Crystal, Space group, Case, Method, Remark, Result
glassy Al2MgO4, -, Te substitutional on Al, hybrid DFT (HSE06), this method failed its lab check; a learned potential made the glass, site-to-site spread (1σ) of the (+3/+2) transition level above the valence band maximum 0.63 eV; site-to-site spread (1σ) of the (+2/+1) transition level above the valence band maximum 0.24 eV; site-to-site spread (1σ) of the (+1/0) transition level above the valence band maximum 0.29 eV; site-to-site spread (1σ) of the (+3/+1) transition level above the valence band maximum 0.41 eV
Sc6RhZn3, P21/m, -, DFT (r2SCAN), -, ΔHf -0.43 eV atom⁻¹
K2GeF8, C2/m, -, DFT (r2SCAN), -, energy separation between the two highest valence bands 0.01 eV
GeTaS3 (101) surface, Pnma, "outermost layer Ge, subsurface S and S", r2SCAN+rVV10, -, work function Φ 4.76 eV
Sr2Pt2Zn, Immm, -, DFT (r2SCAN), -, unscreened plasma energy of the conduction electrons 4.76 eV; unscreened plasma energy (minimum over polarisation directions) 3.70 eV; lowest plasmon excitation energy 7.31 eV; −Re(ε)/Im(ε) at a wavelength of 633 nm 0.09; solar absorptivity of the opaque material 47 %; daylight transmittance of a 10 nm film 40 %
cesium thorium arsenide CsTh2As3, P6_3/mmc, -, r2SCAN+rVV10, -, shear modulus 27 GPa; Young's modulus E 69 GPa
strontium mercury protactinium chloride SrHgPaCl6, P-31c, -, r2SCAN+rVV10, -, distance to the convex hull 136 meV per atom; crystal binding energy relative to isolated atoms 4.05 eV atom⁻¹; density 3.75 g cm⁻³; formation energy E_f calculated with spin–orbit coupling (SOC) -2.105 eV atom⁻¹
yttrium rhodium arsenide YRh3As2, C2/m, -, DFT (r2SCAN), -, average QTAIM atomic volume of Y 14.8 Å^3; average QTAIM atomic volume of Rh 17.3 Å^3; average QTAIM atomic volume of As 16.7 Å^3
TiNb2Mo6, P-1, -, HISS, -, theoretical bandgap 0.00 eV
strontium calcium telluride SrCa2Te3, P-3m1, "I substitutional on Te (next to 3 Ca and 3 Sr), sublattice concentration 1/12", rev-vdW-DF2, -, theoretical largest gap near EF 1.718 eV; theoretical E_gap (HOMO-LUMO) 0.000 eV
BaAu2, P6/mmm, -, r2SCAN + SOC, "The undoped crystal's own electrons and holes change the coefficient by 10 μV/K or more up to 10²¹ per cm³ at 300 K, up to 10²¹ at 600 K and up to 10²¹ at 900 K, and the second set's often at heavier doping and lower temperature too. Those values, of which some even have their sign reversed, hang on the overlap, and on giving electrons and holes the same relaxation time. r2SCAN can close a real gap. HSE06 gives these bands no gap", intrinsic σ/τ along the a axis at 300 K 420 ×10¹⁸ per Ω m s; intrinsic σ/τ along the a axis at 600 K 410 ×10¹⁸ per Ω m s; intrinsic σ/τ along the a axis at 900 K 410 ×10¹⁸ per Ω m s; intrinsic electrical conductivity in the c direction divided by the relaxation time at 300 K 200 ×10¹⁸ per Ω m s; intrinsic electrical conductivity in the c direction divided by the relaxation time at 600 K 200 ×10¹⁸ per Ω m s; intrinsic electrical conductivity in the c direction divided by the relaxation time at 900 K 200 ×10¹⁸ per Ω m s
potassium sodium antimonide KNa2Sb, Fm-3m, -, r2SCAN+rVV10, -, mean onsite force constant of the potassium atoms 29 N/m; mean onsite force constant of the sodium atoms 28 N/m; mean onsite force constant of the antimony atoms 49 N/m
ordered Rb2S0.5Se0.5, P4/mmm, "+1% (001) biaxial strain, out-of-plane dimension fixed", vdW-DF-cx, -, lowest zone-center optical phonon frequency (negative if imaginary) 46.24 cm^-1
I4/mmm Ba2SnO4(001) on Pm-3m BaSnO3(100), -, -, r2SCAN+rVV10 with HSE06 band edges, -, valence band offset ΔEv (positive if lower in BaSnO3) 0.0979 eV; conduction band offset ΔEc (positive if lower in BaSnO3) 1.94 eV
RbHo(SeO4)2, P-3, -, DFT (r2SCAN), 4f levels left out, distance to the convex hull 0.0 meV per atom; density 4.20 g cm⁻³
La3TeS2, P-3m1, -, r2SCAN+rVV10, -, nearest-neighbour bond length d(La–S) 2.92 Å; nearest-neighbour bond length d(La–Te) 3.23 Å
NbCoNiAl intermetallic, F-43m, -, TM, doubtful: it includes the strain energy of another functional's geometry, ΔHf -0.40 eV atom⁻¹
BaFeZnGa2 intermetallic, P4/mmm, -, DFT (r2SCAN), -, antiferromagnetic ordering temperature 836 K; magnetic ordering temperature in the mean-field approximation 1110 K; paramagnetic Curie–Weiss temperature -814 K; bandwidth of the spin-wave dispersion 500 meV; highest magnon speed 200 km/s
Sc8P3Te4S, R-3m, -, DFT (r2SCAN), "metallic, and in good metals electrons carry most of the heat", K/G 1.48; longitudinal wave speed cL 5.77 km/s; shear wave velocity 3.44 km/s; vm 3.81 km/s; TD 406 K; minimum lattice thermal conductivity κ_min 0.90 W/m·K
YMg2Ag intermetallic, Cmcm, -, DFT (r2SCAN), -, interband imaginary permittivity ε″ at 0.5 eV 74; interband imaginary permittivity ε″ at 0.75 eV 51; interband imaginary permittivity ε″ at 1 eV 33; interband imaginary permittivity ε″ at 1.25 eV 32; interband imaginary permittivity ε″ at 1.5 eV 29; interband imaginary permittivity ε″ at 2 eV 17
EuAl3(BO3)4, C2, absolute temperature 300 K, DFT (r2SCAN), -, a-axis κph within one 100 nm crystallite 4.8 W/m·K; lattice thermal conductivity along the b axis within a single 100 nm grain 4.5 W/m·K; c-axis κph within one 100 nm crystallite 4.5 W/m·K
Cs2MnFeC6N6, Fm-3m, -, DFT-LDA, -, magnetic moment 0.31 Bohr magnetons per atom
calcium iron molybdenum oxide Ca2FeMoO6, P2_1/c, "(010) slab, film 11.0 angstroms in thickness", DFT (PBEsol), -, work function Φ 4.31 eV
Ca3Pb, Pm-3m, -, DFT (r2SCAN), -, ΔHf -0.48 eV atom⁻¹